Simulation summary

NbIO2F4 in C2; r2SCAN+D4; net moment: 0.00 μB/formula unit